{"compound": "LaGdO2", "space_group": "R-3m, #166", "method": "r2SCAN meta-GGA", "modulus of rigidity [GPa]": 79, "Young's modulus of elasticity [GPa]": 196}
{"compound": "nadorite (PbSbO2Cl)", "experiment": "density 7.02 g/cm³ (nadorite, single crystal, measured specific gravity)", "method": "r2SCAN meta-GGA", "modulus of rigidity [GPa]": 26.4, "Young's modulus of elasticity [GPa]": 68.5, "Poisson ratio": 0.30, "ρ_calc [g/cm^3]": 6.93, "bulk modulus of elasticity [GPa]": 51.2, "universal elastic anisotropy index": 1.6}
{"compound": "Cu5Ga3", "space_group": "Pmm2", "method": "DFT (PBEsol)", "modulus of rigidity [GPa]": 54, "Young's modulus of elasticity [GPa]": 142}
{"compound": "La2Sc2Pt2O", "space_group": "I4/mmm, #139", "method": "r2SCAN meta-GGA", "modulus of rigidity [GPa]": 27.2, "Young's modulus of elasticity [GPa]": 74.9, "Poisson ratio": 0.38, "ρ_calc [g/cm^3]": 8.82, "bulk modulus of elasticity [GPa]": 101, "universal elastic anisotropy index": 0.40}
{"compound": "La2Au2In", "space_group": "P4/mbm, #127", "method": "r2SCAN meta-GGA", "modulus of rigidity [GPa]": 24.8, "Young's modulus of elasticity [GPa]": 66.7, "Poisson ratio": 0.35, "ρ_calc [g/cm^3]": 9.77, "bulk modulus of elasticity [GPa]": 72.5, "universal elastic anisotropy index": 0.56}
{"compound": "Cd4TeSeS2", "space_group": "I-42m, #121", "method": "r2SCAN+rVV10", "modulus of rigidity [GPa]": 14.6, "Young's modulus of elasticity [GPa]": 40.3, "Poisson ratio": 0.38, "ρ_calc [g/cm^3]": 5.33, "bulk modulus of elasticity [GPa]": 54.7, "universal elastic anisotropy index": 1.2}
{"compound": "Mg2MnHfO6", "space_group": "R3", "method": "r2SCAN+U", "modulus of rigidity [GPa]": 110, "Young's modulus of elasticity [GPa]": 277, "Poisson ratio": 0.26, "ρ_calc [g/cm^3]": 6.02, "bulk modulus of elasticity [GPa]": 192, "universal elastic anisotropy index": 0.06}
{"compound": "Pt4Ag5", "space_group": "I4/mmm, #139", "method": "r2SCAN meta-GGA", "modulus of rigidity [GPa]": 47, "Young's modulus of elasticity [GPa]": 128}